{"compound": "V6IrGa", "space_group": "Amm2", "method": "r2SCAN", "n(V 3d) per atom summed over filled states": 4.0, "band center ε_3d − E_F of occupied V states [eV]": -1.68, "n(Ir 5d) per atom summed over filled states": 7.8, "band center ε_5d − E_F of occupied Ir states [eV]": -4.13, "n(Ga 4s) per atom summed over filled states": 1.2, "band center ε_4s − E_F of occupied Ga states [eV]": -7.57}
{"compound": "NiPtIn4", "space_group": "P4/mmm", "method": "r2SCAN", "n(In 5p) per atom summed over filled states": 2.0, "band center ε_5p − E_F of occupied In states [eV]": -3.47}
{"compound": "Zr2FeP2", "space_group": "C2/m", "method": "r2SCAN", "n(Zr 4d) per atom summed over filled states": 3.2, "band center ε_4d − E_F of occupied Zr states [eV]": -3.08, "n(Fe 3d) per atom summed over filled states": 7.0, "band center ε_3d − E_F of occupied Fe states [eV]": -2.09, "n(P 3p) per atom summed over filled states": 3.8, "band center ε_3p − E_F of occupied P states [eV]": -4.37}
{"compound": "Ba3Ga2Sb4", "space_group": "C2/m", "method": "r2SCAN+rVV10", "n(Ba 5p) per atom summed over filled states": 6.0, "band center ε_5p − E_F of occupied Ba states [eV]": -13.82, "n(Ga 4s) per atom summed over filled states": 1.3, "band center ε_4s − E_F of occupied Ga states [eV]": -6.38, "n(Ga 4p) per atom summed over filled states": 2.0, "n(Sb 5s) per atom summed over filled states": 1.7}
{"compound": "Hf2Ni6Pt", "space_group": "C2/m", "method": "r2SCAN", "n(Hf 5d) per atom summed over filled states": 3.1, "band center ε_5d − E_F of occupied Hf states [eV]": -2.89, "n(Ni 3d) per atom summed over filled states": 8.8, "band center ε_3d − E_F of occupied Ni states [eV]": -1.89, "n(Pt 5d) per atom summed over filled states": 8.9, "band center ε_5d − E_F of occupied Pt states [eV]": -4.65}
{"compound": "MnFeAs", "space_group": "P-62m", "method": "r2SCAN", "n(As 4p) per atom summed over filled states": 4.1, "band center ε_4p − E_F of occupied As states [eV]": -4.85}
{"compound": "Na2Ce(CO3)(PO4)", "space_group": "P21/m", "method": "r2SCAN+U", "n(Ce 5d) per atom summed over filled states": 1.1, "DOS-weighted average of E − E_VBM over occupied Ce 5d states [eV]": -5.52, "n(Ce 4f) per atom summed over filled states": 1.2, "DOS-weighted average of E − E_VBM over occupied Ce 4f states [eV]": -0.32, "n(C 2p) per atom summed over filled states": 1.4, "DOS-weighted average of E − E_VBM over occupied C 2p states [eV]": -7.43}
{"compound": "Ta4MnGe", "space_group": "P4/mcc", "method": "r2SCAN", "n(Ta 5d) per atom summed over filled states": 4.0, "band center ε_5d − E_F of occupied Ta states [eV]": -2.16, "n(Mn 3d) per atom summed over filled states": 5.7, "band center ε_3d − E_F of occupied Mn states [eV]": -2.31, "n(Ge 4s) per atom summed over filled states": 1.3, "band center ε_4s − E_F of occupied Ge states [eV]": -9.84}
{"compound": "Sc4GeN3", "space_group": "P63/mmc", "method": "r2SCAN", "n(Sc 3d) per atom summed over filled states": 1.6, "band center ε_3d − E_F of occupied Sc states [eV]": -3.43, "n(Ge 4s) per atom summed over filled states": 1.5, "band center ε_4s − E_F of occupied Ge states [eV]": -8.46, "n(Ge 4p) per atom summed over filled states": 3.0, "band center ε_4p − E_F of occupied Ge states [eV]": -2.63}
{"compound": "SrAlSiN3", "space_group": "P2_1", "method": "r2SCAN", "n(Al 3p) per atom summed over filled states": 0.9, "DOS-weighted average of E − E_VBM over occupied Al 3p states [eV]": -3.75, "n(Si 3p) per atom summed over filled states": 1.2, "DOS-weighted average of E − E_VBM over occupied Si 3p states [eV]": -4.62, "n(N 2p) per atom summed over filled states": 4.6, "DOS-weighted average of E − E_VBM over occupied N 2p states [eV]": -2.89}
{"compound": "Ba4InN", "space_group": "Cmcm", "method": "r2SCAN+rVV10", "n(N 2p) per atom summed over filled states": 4.7, "band center ε_2p − E_F of occupied N states [eV]": -1.77}
{"compound": "RbPH2Cl8", "space_group": "P-1", "method": "r2SCAN+rVV10", "n(Rb 4p) per atom summed over filled states": 6.0, "DOS-weighted average of E − E_VBM over occupied Rb 4p states [eV]": -8.77, "n(P 3p) per atom summed over filled states": 2.6, "n(H 1s) per atom summed over filled states": 0.4, "DOS-weighted average of E − E_VBM over occupied H 1s states [eV]": -5.24, "n(Cl 3p) per atom summed over filled states": 5.3}